Computed values

r²SCAN run on double perovskite La₂ZnIrO₆ finished: magnetic moment = 1.0 μB/formula unit
r²SCAN run on Pt₄TlAs₄P₂ (Cc) finished: magnetic moment = 0.00 μB/formula unit
PBE+U run on Be₃CoO₄ (Amm2) (remark: not the ground state) finished: magnetic moment = 3.00 μB/formula unit
r2SCAN+U run on MnO2 (C2/m) finished: magnetic moment = 1.8 μB/formula unit
SCAN+rVV10 run on BaPrAlO₄ (I4mm) (remark: another spin order may be lower) finished: magnetic moment = 2.00 μB/formula unit
r²SCAN run on ScHfVAl₃ (R3m) finished: magnetic moment = 0.00 μB/formula unit
PBE run on AgMnF3 (Pm-3m) (remark: not the ground state) finished: magnetic moment = 0.00 μB/formula unit
r²SCAN run on Bi₂MgO₃(TeO₃) (R3) finished: magnetic moment = 0.00 μB/formula unit
r2SCAN+U run on MnVO₂ (R3̄m) finished: magnetic moment = 0.00 μB/formula unit
r2SCAN+rVV10 run on Ru₅Rh₄ (R3̄m) finished: magnetic moment = 0.00 μB/formula unit
r²SCAN run on Rb₂GaAlF₆ (Fm3̄m) finished: magnetic moment = 0.00 μB/formula unit
r2SCAN+rVV10 run on BiSc₃S₆ (P2₁/m) finished: magnetic moment = 0.00 μB/formula unit
PBE run on W₁₂P₇ (P6̄) finished: magnetic moment = 0.00 μB/formula unit
r2SCAN+rVV10 run on SrEr₂Se₄ (Pnma) (remark: 4f moments left out) finished: magnetic moment = 0.00 μB/formula unit
r²SCAN run on 6H-barium ruthenate (P6₃/mmc) finished: magnetic moment = 2.0 μB/formula unit
r²SCAN run on Sc₃RhAg (Cmcm) finished: magnetic moment = 1.32 μB/formula unit
PBEsol run on CrNbCN (C2/m) finished: magnetic moment = 0.48 μB/formula unit
r²SCAN run on Ni₄Pd₅ (Immm) finished: magnetic moment = 5.27 μB/formula unit
PBE run on LiTl₂TaS₄ (I4̄) finished: magnetic moment = 0.00 μB/formula unit
PBEsol run on VFeIrPt (Pmmm) (remark: doubtful) finished: magnetic moment = 1.59 μB/formula unit
r²SCAN run on Ca5Rh2Sb (I4/mcm) finished: magnetic moment = 0.5 μB/formula unit
r²SCAN run on LiMnSe₂ (Pnnm) finished: magnetic moment = 4.0 μB/formula unit
r²SCAN run on SrPd₃As (P4mm) finished: magnetic moment = 0.00 μB/formula unit
r²SCAN run on CaMgPd (Pnma) finished: magnetic moment = 0.00 μB/formula unit
r²SCAN run on cubic Laves phase SrAl₂ finished: magnetic moment = 0.00 μB/formula unit
r²SCAN run on CeTiGe (I4/mmm) finished: magnetic moment = 3.0 μB/formula unit
r²SCAN run on ZrMnZn₃Hg (R3m) (remark: another spin order may be lower) finished: magnetic moment = 1.92 μB/formula unit
r2SCAN+rVV10 run on Ac₂TeSe (R3̄m) finished: magnetic moment = 0.00 μB/formula unit
r2SCAN+rVV10 run on Sc₂TaCo₃ (P3̄m1) finished: magnetic moment = 2.17 μB/formula unit
r²SCAN run on La3MnW5ReO24 (P1) (remark: the magnetic order is undecided) finished: magnetic moment = 5.00 μB/formula unit
PBE run on V₄Ni₂C (Fd3̄m) finished: magnetic moment = 0.00 μB/formula unit
r²SCAN run on K₄NpPu₃O₁₂ (C2/m) finished: magnetic moment = 9.0 μB/formula unit